Simulation summary

Ta<sub>2</sub>Si<sub>3</sub>C<sub>4</sub>Ge in I-4m2, no. 119 by DFT-r2SCAN => lowest optical phonon at the zone centre (negative if imaginary) 61.12 cm⁻¹
PbNpIrO<sub>6</sub> in P-31c, no. 163 by r²SCAN shifted to the HSE06 gap => refractive index at long wavelengths 2.68, electronic permittivity 7.16, refractive index at 589 nm 3.05, birefringence at long wavelengths 0.348, birefringence at 589 nm 0.983, onset of direct absorption at 1 per μm 1.51 eV
Y6ON5 in C2/m by DFT-r2SCAN => states at the Fermi level 0.13 per eV per atom
AgIn<sub>x</sub>Ga<sub>1−x</sub>Te<sub>2</sub> (x = 0.35) in I-42d, no. 122, chemically disordered alloy by DFT-HSE06 => calculated band gap 1.13 eV
TlMn2Cl6 in P-31m by r²SCAN+U+rVV10 => formation energy -1.38 eV/atom
SrCaAuSi<sub>3</sub> in Fmmm, no. 69 by DFT-r2SCAN => resistivity times mean free path along worst axis 121 ×10⁻¹⁶ Ω m²
Pb3SnSe4 in P4/mmm by PET-OMat-S (machine-learned potential) => lowest optical phonon at the zone centre (negative if imaginary) -52.60 cm⁻¹
La3Al4Si2 in C2/m by DFT-r2SCAN => width of hyperbolic range 0.00 eV, mean interband ε2 from 800 to 2500 nm 25
In6MoO12 in R-3, O vacancy, site 18f at 0.02 0.18 0.88, in the growth that favours it most by r²SCAN with HSE06 band edges (remark: further charges may be stable) => formation energy with Fermi level at valence band top (charge +2) -5.05 eV
Cr<sub>2</sub>GaC MAX phase, -1% (0001) biaxial strain by DFT-r2SCAN => density of states within about 0.2 eV of the Fermi level 0.682 states/eV per atom, energy relative to the unstrained cell 2.458 meV/atom, mean in-plane stress, positive in tension -3.770 GPa
TaV<sub>2</sub>P in Cmcm, no. 63 by DFT-r2SCAN (remark: metallic, and in good metals electrons carry most of the heat) => bulk over shear modulus 1.89, longitudinal sound speed 6.43 km/s, transverse sound speed 3.58 km/s, mean sound speed 3.99 km/s, Debye temperature 494 K, minimum lattice thermal conductivity 1.3 W/(m K)
Mg<sub>2</sub>Cd<sub>3</sub>S<sub>4</sub>Te in R3m, no. 160 by LAK => calculated band gap 1.04 eV